{"formula": "Ca2RuGa2", "sg": "Immm", "xc": "r²SCAN", "ω_p [eV]": 4.18, "RMS Fermi velocity [×10⁵ m/s]": 5.37, "ρλ [×10⁻¹⁶ Ω m²]": 16.6, "lowest free-carrier plasma energy [eV]": 2.68, "largest principal plasma frequency [eV]": 5.93, "product of bulk resistivity and mean free path (ρ_0λ) along the optimal axis [×10⁻¹⁶ Ω m²]": 9.11}
{"formula": "BaVF5", "sg": "C2/c", "xc": "r²SCAN+U", "remark": "has imaginary modes", "largest imaginary phonon frequency [cm-1]": -15, "frequency of the highest phonon mode [cm-1]": 663, "highest LO phonon frequency at Γ [cm-1]": 663}
{"formula": "Mg5Sb", "sg": "Cmmm", "xc": "r²SCAN", "C11 [GPa]": 62.2, "C12 [GPa]": 32.3, "C13 [GPa]": 38.8, "C22 [GPa]": 67.0, "C23 [GPa]": 33.9, "C33 [GPa]": 58.3}
{"formula": "Cu4O(AsO4)2", "sg": "Pnma", "xc": "r²SCAN+U", "energy above the hull (EAH) [meV/atom]": 8, "ρ [g/cm3]": 4.96}
{"formula": "Sc5Mg3", "sg": "P4/mmm", "xc": "r²SCAN", "shear modulus G [GPa]": 29.6, "Young's modulus of elasticity [GPa]": 74.5, "Poisson coefficient": 0.26, "ρ [g/cm3]": 2.58, "K [GPa]": 51.4, "universal anisotropy": 3.9}
{"formula": "Bi2CuVO7", "sg": "P-1", "xc": "r²SCAN", "C24 [GPa]": 19.6, "C25 [GPa]": 20.8, "C26 [GPa]": 6.2, "C34 [GPa]": 5.7, "C35 [GPa]": 12.6, "C36 [GPa]": 0.6}
{"formula": "Mo0.5W0.5Se2", "sg": "P6_3/mmc", "case": "disordered solid solution", "xc": "HSE06", "E_c(K) − E_VBM [eV]": 1.62}
{"formula": "CoPdSi", "sg": "F-43m", "case": "on the lattice of IrPdSi", "xc": "HSE06", "computed band gap [eV]": 0.00}
{"formula": "Pd5Sn", "sg": "Cmmm", "xc": "r²SCAN", "shear modulus G [GPa]": 49.1, "Young's modulus of elasticity [GPa]": 135, "Poisson coefficient": 0.37, "ρ [g/cm3]": 11.5, "K [GPa]": 172, "universal anisotropy": 1.3}
{"formula": "Mn2RhPt", "sg": "I4/mmm", "xc": "r²SCAN", "shear modulus G [GPa]": 86.7, "Young's modulus of elasticity [GPa]": 221, "Poisson coefficient": 0.28, "ρ [g/cm3]": 11.9, "K [GPa]": 164, "universal anisotropy": 0.66}
{"formula": "CdSO4", "sg": "Cmcm", "xc": "r²SCAN", "rate of change of band-gap energy with temperature at 300 K [meV/K]": -1.12, "zero-point renormalization of the band gap [meV]": -523, "total bandgap shift (zero-point + thermal) at 300 K [meV]": -744, "ΔE_g (0 K → 300 K) [meV]": -221, "mean ε_∞": 2.80}
{"formula": "Lu6WS12", "sg": "R-3", "xc": "SevenNet-0 (machine-learned potential)", "C44 [GPa]": 28.29, "Poisson's ratio (Hill)": 0.335, "polycrystalline longitudinal sound velocity [km/s]": 3.960, "speed of sound (shear waves, polycrystal) [km/s]": 1.975, "θ_D^el [K]": 234.3}